First-principles data

Cs2MoOCl5 [#63] by r²SCAN+U+rVV10 => cell volume (Z = 4) 1006 Å³
MgZnCd6S3Se5 [#8] by LDA => cell volume 794.6 Å³, number of atoms in the cell 32